DFT results

ordered Ga$_{0.75}$In$_{0.25}$As (space group P3m1); DFT (PBEsol); unit cell volume (8 atoms) 192.1 Å³
ScBC (space group P6$_{3}$/mmc); r2SCAN meta-GGA; unit cell volume (Z = 2) 53.93 Å³